Computed values

Nb2Mn3Rh (P63/mmc), Ru substituting for Rh, 1 in 6
functional: HSE12s
remark: doubtful: it relaxed to a cell whose proportions differ from the given one's by over 8%
density of electronic states g(E) within roughly 0.4 eV on either side of the Fermi level: 0.570 states/eV per atom

PdCo2Se4 (P1), atomic ordering with P1 symmetry
functional: r2SCAN+rVV10
density of electronic states g(E) within roughly 0.4 eV on either side of the Fermi level: 0.494 states/eV per atom

IrMo (Pmma), constrained to the NbIr lattice
functional: r²SCAN
density of electronic states g(E) within roughly 0.4 eV on either side of the Fermi level: 0.669 states/eV per atom

NiLaSi (Fdd2)
functional: optB88-vdW
density of electronic states g(E) within roughly 0.4 eV on either side of the Fermi level: 0.786 states/eV per atom

BiLa6O12 (R-3), fluorine substituting for oxygen (next to 1 Bi), sublattice concentration 1/24
functional: PBEsol
density of electronic states g(E) within roughly 0.4 eV on either side of the Fermi level: 0.706 states/eV per atom

Bi2AgF8 (C2/m)
functional: BEEF-vdW
remark: doubtful: the average over energy may be far from the value at the Fermi level itself, and can even change the other way
density of electronic states g(E) within roughly 0.4 eV on either side of the Fermi level: 0.364 states/eV per atom

NbVO4 (Cmm2), up-up-down spin configuration
functional: EV93
density of electronic states g(E) within roughly 0.4 eV on either side of the Fermi level: 0.568 states/eV per atom
spin polarization ratio near the Fermi energy: 28.77 %
largest local magnetic moment (spin contribution): 1.554 μB

Ir3Fe (Pm-3m), [110] axis strained by +2.25%, remaining dimensions unchanged
functional: r²SCAN
density of electronic states g(E) within roughly 0.4 eV on either side of the Fermi level: 0.925 states/eV per atom
largest local magnetic moment (spin contribution): 3.156 μB

Al6Rh2CoRu3 (Cmmm), nickel substituting for cobalt, sublattice concentration 1/4
functional: r²SCAN
density of electronic states g(E) within roughly 0.4 eV on either side of the Fermi level: 0.424 states/eV per atom

ordered NbCoSi0.5Ge0.5 (P2_1/m), (2+2) SL
functional: r²SCAN
density of electronic states g(E) within roughly 0.4 eV on either side of the Fermi level: 0.505 states/eV per atom

SnZr4Se5Te5 (P3m1), sulfur substituting for selenium (site 5 of 5), sublattice concentration 1/20
functional: r²SCAN
density of electronic states g(E) within roughly 0.4 eV on either side of the Fermi level: 0.200 states/eV per atom

Ni2YCaAs2 (P-3m1)
functional: HSE06
density of electronic states g(E) within roughly 0.4 eV on either side of the Fermi level: 0.274 states/eV per atom